Simulation summary

[r²SCAN] CoReS4 in Cmmm: cell volume V (Z = 2) = 199.9 Å³, volume per atom = 16.66 Å³
[r²SCAN] Hg2Y in P6/mmm: unit-cell volume (Z = 1) = 71.52 Å³, volume per atom = 23.84 Å³